First-principles data

When rhombohedral IrRu3Sc2 (R-3m) is calculated with r²SCAN, the unit cell volume (hexagonal axes, 18 atoms) is 292.5 Å³. When trigonal Co3CuO5 (P3m1) is calculated with r2SCAN+U, the unit cell volume is 92.16 Å³ and the number of formula units Z is 1. We ran r²SCAN on BaPt4Ga6 (P-6m2) and found that its unit cell volume (Z = 1) is 195.9 Å³. When orthorhombic NiKAs (Pnma) is calculated with r²SCAN, the unit cell volume is 302.3 Å³, the number of formula units Z is 4 and the volume per atom is 25.19 Å³. We ran HSE06 on InSc2Al2N5 (Imm2) and found that its unit cell volume is 257.0 Å³, its number of formula units Z is 2 and its volume per atom is 12.85 Å³. We ran r²SCAN on full-Heusler BiAuSr2 and found that its unit cell volume (16 atoms) is 506.3 Å³. We ran PBE+U on cubic Ni3O4 (Fd-3m) and found that its unit cell volume is 512.0 Å³ and its number of atoms in the cell is 56. We ran r²SCAN on cubic CrMgScH6 (F-43m) and found that its unit cell volume (36 atoms) is 280.4 Å³. We ran HSEsol on cubic HfFr2Cl6 (Fm-3m) and found that its unit cell volume is 1187 Å³ and its number of formula units Z is 4. When tetragonal CoFe4 (I4/m) is calculated with PBEsol, the unit cell volume (Z = 2) is 110.0 Å³. When hexagonal Sr3AsN (P6_3/mmc) is calculated with HSE06, the unit cell volume is 264.0 Å³ and the number of formula units Z is 2. We ran r2SCAN+rVV10 on monoclinic GeSi4H2I (C2/m) and found that its unit cell volume (32 atoms) is 689.3 Å³. When orthorhombic Ni4TiHf2Ge4 (Immm) is calculated with r2SCAN+rVV10, the unit cell volume (22 atoms) is 313.8 Å³ and the volume per atom is 14.26 Å³. When cubic CoC (Fm-3m) is calculated with MS-B86bl, the unit cell volume is 63.32 Å³ and the number of atoms in the cell is 8. We ran SevenNet-0 (machine-learned potential) on Ta8C5 (R-3m) and found that its unit cell volume (hexagonal axes) is 514.2 Å³ and its number of formula units Z is 3. We ran PBE on MnZnTe2 (P-3m1) and found that its unit cell volume (4 atoms) is 97.23 Å³ and its volume per atom is 24.31 Å³.